DFT results

tetragonal Li3HgCd2Sb3 (I-4m2) by DFT-r2SCAN -> E_form -0.43 eV/atom
orthorhombic Na5Mn6Sb4As2 (Cmm2) by DFT-r2SCAN -> E_form -0.49 eV/atom
tetragonal Mn2RhIr (I4/mmm) by DFT-r2SCAN -> E_form -0.44 eV/atom
tetragonal SrInGaTe4 (I-4) by DFT-HSE06 -> E_form -0.84 eV/atom